Compound & Space group & System & Functional & Remark & Result \\
\hline
GeHgS & Pmmn, #59 & - & r2SCAN+rVV10 & - & elastic constant C44 1.3 GPa; elastic constant C55 3.3 GPa; elastic constant C66 16.4 GPa \\
Ba2Ga3PdSn4 & P-4m2, #115 & - & DFT-r2SCAN & - & imaginary part of the interband dielectric function at 3 eV 15; imaginary part of the interband dielectric function at 5 eV 6.2 \\
LaTaO4 (lanthanum orthotantalate) & C2/m, #12 & - & DFT-PBEsol & - & formation energy from the elements -3.2 eV atom⁻¹ \\
MgSnTi2 & P4/mmm, #123 & - & optB86b-vdW & - & formation energy from the elements -0.2 eV atom⁻¹ \\
TGG (Ga5O12Tb3) & - & - & DFT-r2SCAN & 4f levels left out & linear pressure coefficient of E_g 36.4 meV/GPa; theoretical V(dE_g/dV) -6.52 eV; theoretical V(∂E_g^dir/∂V) -6.52 eV; B 179 GPa \\
As3PRh4Ti4 & P-43m, #215 & - & TPSS & - & CBM effective mass 0.61 m₀ \\
FeO6PbPu & P-31c, #163 & - & DFT-HSE06 & - & theoretical minimum direct band gap 2.11 eV \\
GeCu2O4 & C2/c & -0.5% biaxial strain in the (110) plane & DFT-r2SCAN & - & atomic volume 11 Å³ per atom \\